Computed values

Within HSEsol, BeSiO₃ in Aem2, #39 is found to have a unit cell volume (20 atoms) of 207.6 Å³.
VMoSi₄ in Cmmm, #65 was studied in PET-OMat-S (machine-learned potential), where its unit cell volume equals 159.3 Å³ and its number of formula units Z equals 2.
ZrS₃ in Cmcm, #63 was studied in optB86b-vdW, where its unit cell volume equals 337.1 Å³ and its number of formula units Z equals 4.
Within PBEsol, Sc4Sb2AsTe in Cmmm is found to have a unit cell volume (16 atoms) of 372.3 Å³ and a volume per atom of 23.27 Å³.
ReW₂MoTe₈ in Pm, #6 was studied in PBE+D3(BJ), where its unit cell volume equals 295.2 Å³, its number of formula units Z equals 1 and its volume per atom equals 24.60 Å³.
β-BaV₂(P₂O₇)₂ was studied in r²SCAN+U, where its unit cell volume (21 atoms) equals 285.8 Å³ and its volume per atom equals 13.61 Å³.
Within r²SCAN, Sn4Se7S in R3m is found to have a unit cell volume (hexagonal axes) of 964.7 Å³ and a number of formula units Z of 3.
Within r²SCAN+rVV10, La₃SnTe₂ in C2/c, #15 is found to have a unit cell volume (Z = 4) of 827.8 Å³.
Li₅Ge in P-3m1, #164 was studied in r²SCAN, where its unit cell volume equals 95.58 Å³ and its number of formula units Z equals 1.
K₂FeGaTe₄ in I-42m, #121 was studied in r²SCAN+rVV10, where its unit cell volume (Z = 2) equals 500.2 Å³ and its volume per atom equals 31.26 Å³.
Within SevenNet-l3i5 (machine-learned potential), CsRbAg₆Se₄ in Cm, #8 is found to have a unit cell volume (24 atoms) of 643.8 Å³ and a volume per atom of 26.83 Å³.
Within r²SCAN, Ba₂Cu₃ in R-3m, #166 is found to have a unit cell volume (hexagonal axes) of 431.3 Å³ and a number of formula units Z of 3.
Within r²SCAN+rVV10, InGaSe₂ in R3m, #160 is found to have a unit cell volume (hexagonal axes, 12 atoms) of 322.0 Å³.
Ag₂O in Fd-3m, #227 was studied in r²SCAN, where its unit cell volume (24 atoms) equals 847.5 Å³ and its volume per atom equals 35.31 Å³.
Within r²SCAN+rVV10, MgSbO(BO₃) in Pnma, #62 is found to have a unit cell volume of 341.3 Å³, a number of formula units Z of 4 and a volume per atom of 12.19 Å³.
Within r²SCAN+D3(BJ), berndtite (SnS₂) in P-3m1, #164 is found to have a unit cell volume (Z = 1) of 69.04 Å³ and a volume per atom of 23.01 Å³.